Simulation summary

Calculations on TaCo2Al (Fm-3m) (+1% biaxial strain in the (110) plane) with PBEsol+DMFT yield an electronic specific heat coefficient of 19.876 mJ/(mol K²).
With a learned potential, quasi-harmonic to first order, at constant pressure, without any electrons' part, on a structure that the potential relaxed and DFT didn't, we obtain for YNiZn4 (Cccm) a heat capacity at constant pressure at 300 K by a learned potential of 147.0 J/(mol K).
With DFT-r2SCAN, we obtain for tetragonal Pt$_5$Co$_4$ (I4/mmm, tetragonal) an energy above the convex hull of 48 meV/atom, an energy of cohesion of 5.35 eV atom⁻¹, a density of states at the Fermi energy of 0.73 per eV per atom, a γ$_{band}$ of 15.57 mJ/(mol K²), a D$_{calc}$ of 16.5 g/cm^3 and a SOC-corrected formation energy of -0.084 eV atom⁻¹.
Calculations on trigonal MoV$_2$CrN$_4$ (P$\bar{3}$m1, trigonal) (P$\bar{3}$m1-type order, 18% pairs of dissimilar atoms) with PBEsol+DMFT yield an electronic specific heat coefficient of 9.912 mJ/(mol K²).
Calculations on GaB2NSb2 (P3m1) with PET-OMAD-S (machine-learned potential) yield an absolute entropy at 298.15 K of 129.48 J/(mol K).
With DFT-r2SCAN, we obtain for monoclinic SnPt$_2$Mg$_3$Ca$_2$ (Cm, monoclinic) an energy above the convex hull of 53 meV/atom, an energy of cohesion of 3.74 eV atom⁻¹, a density of states at the Fermi energy of 0.41 per eV per atom, a γ$_{band}$ of 7.76 mJ/(mol K²), a D$_{calc}$ of 6.10 g/cm^3 and a SOC-corrected formation energy of -0.732 eV atom⁻¹.
With r2SCAN, harmonic, at constant volume, we obtain for monoclinic HfLu$_4$Ge$_2$O$_{12}$ (C2/m, monoclinic) a C$_V$(298 K) from r2SCAN harmonic phonons of 359 J/(mol K).
With DFT-r2SCAN, we obtain for orthorhombic PtPd$_5$Mn$_2$ (Pbam, orthorhombic) an energy above the convex hull of 2 meV/atom, an energy of cohesion of 4.47 eV atom⁻¹, a density of states at the Fermi energy of 0.83 per eV per atom, a γ$_{band}$ of 15.68 mJ/(mol K²), a D$_{calc}$ of 11.69 g/cm^3 and a SOC-corrected formation energy of -0.382 eV atom⁻¹.
Calculations on triclinic RePbO$_4$F (P$\bar{1}$, triclinic) with a learned potential, harmonic, on a structure that the potential relaxed and DFT didn't yield an upper edge divided by lower edge of the lowest-frequency gap in the phonon spectrum computed with a machine-learning force field (1 without a gap) of 1.04, a zero-point energy from a machine-learned potential of 60.9 meV/atom and a vibrational entropy at 298 K by a learned potential of 205.1 J/(mol K).
Calculations on Zr2NiAsP (P63/mmc) with PBEsol+DMFT yield an electronic specific heat coefficient of 2.020 mJ/(mol K²).
With PBEsol+DMFT, we obtain for monoclinic Cu$_2$Ni$_2$Co$_3$ (C2/m, monoclinic) an electronic specific heat coefficient of 95.76 mJ/(mol K²).
Calculations on cubic GaAgIrTi (F$\bar{4}$3m, cubic) with PBEsol+DMFT yield an electronic specific heat coefficient of 8.804 mJ/(mol K²).
Calculations on orthorhombic Pa$_2$Se$_4$Cl (Ima2, orthorhombic) with r2SCAN+rVV10 yield an energy above the convex hull of 39 meV/atom, an energy of cohesion of 5.34 eV atom⁻¹, a density of states at the Fermi energy of 0.25 per eV per atom, a γ$_{band}$ of 4.06 mJ/(mol K²), a D$_{calc}$ of 6.89 g/cm^3 and a SOC-corrected formation energy of -1.660 eV atom⁻¹.
With PBEsol+DMFT, we obtain for tetragonal AlCoMn (P4/nmm, tetragonal) an electronic specific heat coefficient of 32.34 mJ/(mol K²).
Calculations on Sr2PdZn2 (Amm2) with DFT-r2SCAN yield an energy above the convex hull of 50 meV/atom, an energy of cohesion of 2.51 eV atom⁻¹, a density of states at the Fermi energy of 0.51 per eV per atom, a γ$_{band}$ of 6.00 mJ/(mol K²) and a D$_{calc}$ of 5.29 g/cm^3.
With PBEsol+DMFT, we obtain for tetragonal CoLaAs (I4$_1$md, tetragonal) an electronic specific heat coefficient of 12.933 mJ/(mol K²).
With r2SCAN+rVV10, we obtain for glassy Ge$_{34}$Si$_{35}$Te$_{31}$ (remark: a learned potential made the glass) a vibrational entropy at 300 K of 4.17 k_B per atom and a ZPVE of 36.3 meV/atom.
Calculations on orthorhombic CoHfLa$_2$ (Pnma, orthorhombic) with DFT-r2SCAN yield an energy above the convex hull of 305 meV/atom, an energy of cohesion of 4.64 eV atom⁻¹, a density of states at the Fermi energy of 1.08 per eV per atom, a γ$_{band}$ of 10.20 mJ/(mol K²), a D$_{calc}$ of 8.22 g/cm^3 and a SOC-corrected formation energy of 0.096 eV atom⁻¹.
With PET-OMAD-S (machine-learned potential), we obtain for orthorhombic Al$_4$RuFe (Cmmm, orthorhombic) a directionally averaged linear coefficient of thermal expansion (CTE) at 300 K of 9.889 ppm/K, an average Grüneisen parameter at 300 K of 1.702, a C$_p$ at 300 K of 131.28 J/(mol K) and an absolute entropy at 298.15 K of 132.48 J/(mol K).
Calculations on melt-quenched amorphous W$_{69}$Y$_{31}$ with DFT-r2SCAN (remark: a learned potential made the glass) yield a DOS at E$_F$ of 0.86 per eV per atom and a γ$_{bare}$ of 2.4 ×10⁻⁴ k_B/K per atom.
With PBEsol+DMFT, we obtain for the (10-11) surface of Ti2N (P-31m) (6.5 Å film) an electronic specific heat coefficient of 7.164 mJ/(mol K²).
With DFT-PBEsol, we obtain for MgHfPt2 (Fm-3m) a lowest q = 0 optical phonon frequency ν$_{opt}$ (minus sign if imaginary) of 75.08 cm-1, a directionally averaged linear coefficient of thermal expansion (CTE) at 300 K of 9.940 ppm/K, an average Grüneisen parameter at 300 K of 2.156, a C$_p$ at 300 K of 98.40 J/(mol K) and an absolute entropy at 298.15 K of 166.44 J/(mol K).
With DFT-r2SCAN, we obtain for monoclinic Y$_3$LuO$_6$ (C2, monoclinic) a heat capacity at 50 K and constant volume of 27 J/(mol K), a heat capacity at 100 K and constant volume of 81 J/(mol K), a heat capacity at 200 K and constant volume of 163 J/(mol K), a heat capacity at 298 K and constant volume of 201 J/(mol K), a heat capacity at 600 K and constant volume of 235 J/(mol K) and a heat capacity at 1000 K and constant volume of 244 J/(mol K).
Calculations on HfZr6Ti2 (P6/mmm) with DFT-r2SCAN yield an energy above the convex hull of 52 meV/atom, an energy of cohesion of 5.50 eV atom⁻¹, a density of states at the Fermi energy of 0.89 per eV per atom, a γ$_{band}$ of 18.81 mJ/(mol K²), a D$_{calc}$ of 7.07 g/cm^3 and a SOC-corrected formation energy of 0.041 eV atom⁻¹.
Calculations on YMnGa4 intermetallic (Cmcm) with DFT-r2SCAN yield an energy above the convex hull of 76 meV/atom, an energy of cohesion of 3.53 eV atom⁻¹, a density of states at the Fermi energy of 0.42 per eV per atom, a γ$_{band}$ of 6.00 mJ/(mol K²) and a D$_{calc}$ of 6.54 g/cm^3.
With DFT-r2SCAN, we obtain for tetragonal Sn$_2$Al$_2$Ba (P4/nmm, tetragonal) an energy above the convex hull of 77 meV/atom, an energy of cohesion of 3.49 eV atom⁻¹, a density of states at the Fermi energy of 0.34 per eV per atom, a γ$_{band}$ of 4.00 mJ/(mol K²), a D$_{calc}$ of 5.16 g/cm^3 and a SOC-corrected formation energy of -0.341 eV atom⁻¹.
With DFT-r2SCAN, we obtain for tetragonal Ir$_4$Co$_3$Fe (I4/mmm, tetragonal) an energy above the convex hull of 74 meV/atom, an energy of cohesion of 5.91 eV atom⁻¹, a density of states at the Fermi energy of 0.95 per eV per atom, a γ$_{band}$ of 18.00 mJ/(mol K²), a D$_{calc}$ of 16.24 g/cm^3 and a SOC-corrected formation energy of 0.003 eV atom⁻¹.
With DFT-r2SCAN, we obtain for hexagonal Rh$_3$ZrGe$_2$ (P6$_3$/mmc, hexagonal) an energy above the convex hull of 0.0 meV/atom, an energy of cohesion of 5.77 eV atom⁻¹, a density of states at the Fermi energy of 0.29 per eV per atom, a γ$_{band}$ of 4.14 mJ/(mol K²) and a D$_{calc}$ of 9.87 g/cm^3.
Calculations on NaYbP2S6 (P-1) with r2SCAN+rVV10 yield an energy above the convex hull of 50 meV/atom, an energy of cohesion of 3.83 eV atom⁻¹, a density of states at the Fermi energy of 0.52 per eV per atom, a γ$_{band}$ of 12.3 mJ/(mol K²), a D$_{calc}$ of 3.24 g/cm^3 and a SOC-corrected formation energy of -0.940 eV atom⁻¹.
With r2SCAN, harmonic, at constant volume, we obtain for rhombohedral SnCu$_4$P$_{10}$ (R3m, rhombohedral) a C$_V$(298 K) from r2SCAN harmonic phonons of 318 J/(mol K).
With DFT-r2SCAN, we obtain for monoclinic Sc$_6$P$_2$O (P2$_1$/c, monoclinic) an energy above the convex hull of 5 meV/atom, an energy of cohesion of 5.26 eV atom⁻¹, a density of states at the Fermi energy of 0.78 per eV per atom, a γ$_{band}$ of 16.65 mJ/(mol K²) and a D$_{calc}$ of 3.58 g/cm^3.
Calculations on tetragonal Cu$_5$MnGe$_2$ (P4/mmm, tetragonal) with DFT-r2SCAN yield an energy above the convex hull of 57 meV/atom, an energy of cohesion of 3.79 eV atom⁻¹, a density of states at the Fermi energy of 0.29 per eV per atom, a γ$_{band}$ of 5.52 mJ/(mol K²) and a D$_{calc}$ of 8.43 g/cm^3.